Calculated properties

Within DFT (r2SCAN), Fe and Ir on each other's sites in Hf4FeIr3 (I4/mmm) (charge: 0) is found to have a formation energy of a close antisite pair of 0.01 eV.

Within hybrid DFT (HSE06), ordered Mg0.2Cd0.8O(110) surface (I-4) (outermost layer a half-occupied layer of O, subsurface Cd and O, from the bulk band edges) is found to have a surface IP of 6.38 eV.

Within DFT (r2SCAN), Ga2Al2As2O9 (Pbam) is found to have a b-axis hole mass m_h,b of 2.5 m_e, a hole eff. mass (a direction) of 6.1 m_e and a hole effective mass along c of 13 m_e.

Within DFT (r2SCAN), V6MoRh (Cmmm) is found to have a single-crystal elastic constant C11 of 389 GPa, a single-crystal elastic constant C12 of 141 GPa, a single-crystal elastic constant C13 of 140 GPa, a single-crystal elastic constant C22 of 301 GPa, a single-crystal elastic constant C23 of 222 GPa and a single-crystal elastic constant C33 of 309 GPa.

Ag2HfTe3 (C2/m) was studied in r2SCAN+rVV10, where its mean atomic volume equals 27.5 Å³/atom.

Within DFT (r2SCAN), Sr5Ti2N6 (C2/c) is found to have a nearest-neighbour bond length d(Ti–N) of 1.89 Å and a nearest-neighbour bond length d(Sr–N) of 2.53 Å.

GaB4As5 (I-4) was studied in HSE06 with spin-orbit coupling, where its difference between the direct and fundamental band gaps (HSE06+SOC) equals 0.93 eV and its E_g(HSE06) − E_g(HSE06+SOC) equals 0.09 eV.

Sc2Pd9Sb (P4/mmm) was studied in DFT (r2SCAN), where its G equals 67.4 GPa, its elastic modulus (E) equals 178 GPa, its Poisson's ratio ν equals 0.32, its mass per unit volume equals 10.2 g/cm³, its bulk modulus B equals 162 GPa and its universal anisotropy index (5G_V/G_R + K_V/K_R − 6) equals 0.33.